Calculations on double perovskite LiSm2IrO6 with DFT (r2SCAN) (remark: 4f levels left out) yield an energy above hull of 0.0 meV/atom, a density of 8.43 g/cm³, a net moment without 4f moments of 0.00 μB per formula unit and a formation energy with spin-orbit coupling of -2.573 eV/atom.
Calculations on RbLiU2S5 (I4/mcm, #140) with DFT (r2SCAN) yield an energy above hull of 8 meV/atom, a cohesive energy of 4.88 eV/atom, a density of 5.79 g/cm³ and a formation energy with spin-orbit coupling of -1.763 eV/atom.
With DFT (r2SCAN), we obtain for BaH2Te2O8 (P21/c) an energy above hull of 0.0 meV/atom, a cohesive energy of 4.07 eV/atom, a density of 5.10 g/cm³ and a formation energy with spin-orbit coupling of -1.448 eV/atom.
With r2SCAN+rVV10, we obtain for Al2PuBr8 (C2/c) an energy above hull of 51 meV/atom, a cohesive energy of 3.50 eV/atom, a density of 4.24 g/cm³ and a formation energy with spin-orbit coupling of -1.372 eV/atom.
With r2SCAN+rVV10, we obtain for DyPoBr (Pmmn, #59) (remark: 4f levels left out) an energy above hull of 31 meV/atom, a density of 6.99 g/cm³ and a formation energy with spin-orbit coupling of -1.586 eV/atom.
Calculations on Rb6Zn4Sn5S17 (I-4m2, #119) with r2SCAN+rVV10 yield an energy above hull of 13 meV/atom, a cohesive energy of 3.51 eV/atom, a density of 3.37 g/cm³ and a formation energy with spin-orbit coupling of -0.967 eV/atom.
Calculations on CoFeP2O7 (P1, #1) with r2SCAN+U yield an energy above hull of 5 meV/atom and a density of 3.96 g/cm³.
With r2SCAN+rVV10, we obtain for CsRbGa2I8 (R-3, #148) an energy above hull of 16 meV/atom, a cohesive energy of 2.61 eV/atom, a density of 4.20 g/cm³ and a formation energy with spin-orbit coupling of -0.992 eV/atom.
With DFT (r2SCAN), we obtain for Be4MnSe5 (I-4, #82) an energy above hull of 36 meV/atom, a cohesive energy of 4.01 eV/atom and a density of 4.33 g/cm³.
With r2SCAN+rVV10, we obtain for Na2HgGeS4 (I-4, #82) an energy above hull of 31 meV/atom, a cohesive energy of 3.20 eV/atom, a density of 3.80 g/cm³ and a formation energy with spin-orbit coupling of -0.782 eV/atom.
Calculations on MgCrSnCl6 (Cc, #9) with r2SCAN+U+rVV10 yield an energy above hull of 34 meV/atom, a density of 3.06 g/cm³ and a formation energy with spin-orbit coupling of -1.510 eV/atom.
With r2SCAN+U+rVV10, we obtain for MgV6O5F19 (P1, #1) an energy above hull of 39 meV/atom and a density of 3.45 g/cm³.
With r2SCAN+rVV10, we obtain for AgTcH2F8 (P-1, #2) an energy above hull of 38 meV/atom, a cohesive energy of 3.71 eV/atom and a density of 4.03 g/cm³.
With DFT (r2SCAN), we obtain for CsBaSbF6 (P3, #143) an energy above hull of 46 meV/atom, a cohesive energy of 4.36 eV/atom, a density of 5.16 g/cm³ and a formation energy with spin-orbit coupling of -3.180 eV/atom.
Calculations on C22H30O6S2 (P-1) with r2SCAN+rVV10 yield an energy above hull of 197 meV/atom, a cohesive energy of 4.60 eV/atom and a density of 1.44 g/cm³.
With r2SCAN+U, we obtain for Na4Cu(P3O9)2·4H2O (P-1, #2) an energy above hull of 24 meV/atom and a density of 2.62 g/cm³.
With DFT (r2SCAN), we obtain for Tl3Bi(PO4)2 (P-3m1, #164) an energy above hull of 63 meV/atom, a cohesive energy of 4.51 eV/atom, a density of 7.20 g/cm³ and a formation energy with spin-orbit coupling of -1.709 eV/atom.
With DFT (r2SCAN), we obtain for Nd2Co7B3 (P6/mmm, #191) an energy above hull of 77 meV/atom, a density of 8.49 g/cm³ and a net moment without 4f moments of 5.43 μB per formula unit.
Calculations on La5Si3N9 (Cmce, #64) with DFT (r2SCAN) yield an energy above hull of 0.0 meV/atom, a cohesive energy of 6.10 eV/atom and a density of 6.14 g/cm³.
Calculations on MgCdGe2As4 (I-4, #82) with r2SCAN+rVV10 yield an energy above hull of 6 meV/atom, a cohesive energy of 3.18 eV/atom and a density of 4.90 g/cm³.
With r2SCAN+U, we obtain for Ag2CuCdCl6 (P1) an energy above hull of 44 meV/atom and a density of 4.43 g/cm³.
With r2SCAN+rVV10, we obtain for Ba5P3H (P63/mcm, #193) an energy above hull of 0.0 meV/atom, a cohesive energy of 3.87 eV/atom and a density of 4.73 g/cm³.
Calculations on Ra2GdCu2CoO7 (Pmmm, #47) with r2SCAN+U yield an energy above hull of 26 meV/atom and a density of 8.20 g/cm³.
With DFT (r2SCAN), we obtain for CsLa(SeO3)2 (C2/c, #15) an energy above hull of 0.0 meV/atom, a cohesive energy of 4.58 eV/atom and a density of 4.68 g/cm³.